With DFT (r2SCAN), we obtain for weberite-type La$_3$NbO$_7$ [Pnma] an rms vibrational amplitude of O in the a direction at 298 K of 0.087 Å, a √⟨u_b²⟩ of O at 298 K of 0.103 Å and a u$_{rms}$ of O along c at 298 K of 0.130 Å.

With DFT (r2SCAN), we obtain for orthorhombic O$_5$Sm$_2$Ti [Pnma] an rms vibrational amplitude of Sm in the a direction at 298 K of 0.068 Å, a √⟨u_b²⟩ of Sm at 298 K of 0.060 Å, a u$_{rms}$ of Sm along c at 298 K of 0.067 Å, an rms vibrational amplitude of Ti in the a direction at 298 K of 0.060 Å, a √⟨u_b²⟩ of Ti at 298 K of 0.063 Å and a u$_{rms}$ of Ti along c at 298 K of 0.061 Å.

Calculations on brownmillerite-type In$_2$O$_5$Sr$_2$ with DFT (r2SCAN) yield an rms vibrational amplitude of Sr in the a direction at 298 K of 0.082 Å, a √⟨u_b²⟩ of Sr at 298 K of 0.087 Å, a u$_{rms}$ of Sr along c at 298 K of 0.098 Å, an rms vibrational amplitude of In in the a direction at 298 K of 0.078 Å, a √⟨u_b²⟩ of In at 298 K of 0.072 Å and a u$_{rms}$ of In along c at 298 K of 0.075 Å.

With DFT (r2SCAN), we obtain for LaY7O12 [C2/c] an rms vibrational amplitude of La in the a direction at 298 K of 0.083 Å, a √⟨u_b²⟩ of La at 298 K of 0.074 Å, a u$_{rms}$ of La along c at 298 K of 0.075 Å, an rms vibrational amplitude of Y in the a direction at 298 K of 0.063 Å, a √⟨u_b²⟩ of Y at 298 K of 0.064 Å and a u$_{rms}$ of Y along c at 298 K of 0.063 Å.

With DFT (r2SCAN), we obtain for orthorhombic Co$_2$Sb$_2$ScV [Pmn2$_1$] an rms vibrational amplitude of Sc in the a direction at 298 K of 0.068 Å, a √⟨u_b²⟩ of Sc at 298 K of 0.071 Å, a u$_{rms}$ of Sc along c at 298 K of 0.067 Å, an rms vibrational amplitude of V in the a direction at 298 K of 0.070 Å, a √⟨u_b²⟩ of V at 298 K of 0.064 Å and a u$_{rms}$ of V along c at 298 K of 0.067 Å.

With DFT (r2SCAN), we obtain for double perovskite CaO$_6$Sr$_2$Te an rms vibrational amplitude of Te in the a direction at 298 K of 0.055 Å, a √⟨u_b²⟩ of Te at 298 K of 0.055 Å, a u$_{rms}$ of Te along c at 298 K of 0.054 Å, an rms vibrational amplitude of O in the a direction at 298 K of 0.091 Å, a √⟨u_b²⟩ of O at 298 K of 0.095 Å and a u$_{rms}$ of O along c at 298 K of 0.093 Å.

Calculations on beta-SbO2 [C2/c] with DFT (r2SCAN) yield an rms vibrational amplitude of Sb in the a direction at 298 K of 0.066 Å, a √⟨u_b²⟩ of Sb at 298 K of 0.061 Å, a u$_{rms}$ of Sb along c at 298 K of 0.067 Å, an rms vibrational amplitude of O in the a direction at 298 K of 0.078 Å, a √⟨u_b²⟩ of O at 298 K of 0.085 Å and a u$_{rms}$ of O along c at 298 K of 0.077 Å.

Calculations on Ba2MnHfSe5 [Cmc21] with r²SCAN+rVV10 yield an rms vibrational amplitude of Hf in the a direction at 298 K of 0.103 Å, a √⟨u_b²⟩ of Hf at 298 K of 0.100 Å, a u$_{rms}$ of Hf along c at 298 K of 0.110 Å, an rms vibrational amplitude of Se in the a direction at 298 K of 0.099 Å, a √⟨u_b²⟩ of Se at 298 K of 0.105 Å and a u$_{rms}$ of Se along c at 298 K of 0.112 Å.

With DFT (r2SCAN), we obtain for NaCrSe2 [R-3m] a u$_{rms}$ of Na along c at 298 K of 0.123 Å, a square root of the mean-square displacement (MSD) of Na along an axis normal to c at 298 K of 0.133 Å, a u$_{rms}$ of Cr along c at 298 K of 0.090 Å, a square root of the mean-square displacement (MSD) of Cr along an axis normal to c at 298 K of 0.077 Å, a u$_{rms}$ of Se along c at 298 K of 0.090 Å and a square root of the mean-square displacement (MSD) of Se along an axis normal to c at 298 K of 0.085 Å.

With DFT (r2SCAN), we obtain for tetragonal Al$_4$BaF$_4$O$_{16}$Sr$_{11}$ [P422] a u$_{rms}$ of Ba along c at 298 K of 0.076 Å, a square root of the mean-square displacement (MSD) of Ba along an axis normal to c at 298 K of 0.081 Å, a u$_{rms}$ of Sr along c at 298 K of 0.082 Å, a square root of the mean-square displacement (MSD) of Sr along an axis normal to c at 298 K of 0.085 Å, a u$_{rms}$ of Al along c at 298 K of 0.058 Å and a square root of the mean-square displacement (MSD) of Al along an axis normal to c at 298 K of 0.070 Å.

With DFT (r2SCAN), we obtain for tetragonal HfO$_8$Si$_2$Ti [I$\bar{4}$m2] a u$_{rms}$ of Hf along c at 298 K of 0.050 Å, a square root of the mean-square displacement (MSD) of Hf along an axis normal to c at 298 K of 0.050 Å, a u$_{rms}$ of Ti along c at 298 K of 0.059 Å, a square root of the mean-square displacement (MSD) of Ti along an axis normal to c at 298 K of 0.058 Å, a u$_{rms}$ of Si along c at 298 K of 0.047 Å and a square root of the mean-square displacement (MSD) of Si along an axis normal to c at 298 K of 0.056 Å.

Calculations on monoclinic CoS$_6$V$_2$ [C2/m] with r²SCAN+rVV10 yield an rms vibrational amplitude of S in the a direction at 298 K of 0.098 Å, a √⟨u_b²⟩ of S at 298 K of 0.089 Å and a u$_{rms}$ of S along c at 298 K of 0.088 Å.

With DFT (r2SCAN), we obtain for gamma-CuMoO$_4$ an rms vibrational amplitude of Cu in the a direction at 298 K of 0.069 Å, a √⟨u_b²⟩ of Cu at 298 K of 0.104 Å, a u$_{rms}$ of Cu along c at 298 K of 0.096 Å, an rms vibrational amplitude of Mo in the a direction at 298 K of 0.064 Å, a √⟨u_b²⟩ of Mo at 298 K of 0.081 Å and a u$_{rms}$ of Mo along c at 298 K of 0.077 Å.

Calculations on trigonal Er$_2$O$_2$S [P$\bar{3}$m1] with DFT (r2SCAN) yield a u$_{rms}$ of Er along c at 298 K of 0.062 Å, a square root of the mean-square displacement (MSD) of Er along an axis normal to c at 298 K of 0.061 Å, a u$_{rms}$ of O along c at 298 K of 0.070 Å, a square root of the mean-square displacement (MSD) of O along an axis normal to c at 298 K of 0.072 Å, a u$_{rms}$ of S along c at 298 K of 0.067 Å and a square root of the mean-square displacement (MSD) of S along an axis normal to c at 298 K of 0.073 Å.

Calculations on orthorhombic AgSSrTe$_2$Y [Cmcm] with r²SCAN+rVV10 yield an rms vibrational amplitude of Y in the a direction at 298 K of 0.086 Å, a √⟨u_b²⟩ of Y at 298 K of 0.099 Å, a u$_{rms}$ of Y along c at 298 K of 0.098 Å, an rms vibrational amplitude of Te in the a direction at 298 K of 0.098 Å, a √⟨u_b²⟩ of Te at 298 K of 0.092 Å and a u$_{rms}$ of Te along c at 298 K of 0.097 Å.

With r²SCAN+U, we obtain for orthorhombic CrO$_5$P [Pnma] an rms vibrational amplitude of Cr in the a direction at 298 K of 0.091 Å, a √⟨u_b²⟩ of Cr at 298 K of 0.070 Å, a u$_{rms}$ of Cr along c at 298 K of 0.088 Å, an rms vibrational amplitude of P in the a direction at 298 K of 0.094 Å, a √⟨u_b²⟩ of P at 298 K of 0.063 Å and a u$_{rms}$ of P along c at 298 K of 0.077 Å.